Computed values

r²SCAN predicts that orthorhombic GaAlCu6Zr4 (space group No. 42) has a unit-cell volume of 756.1 Å³ and a number of formula units Z of 4.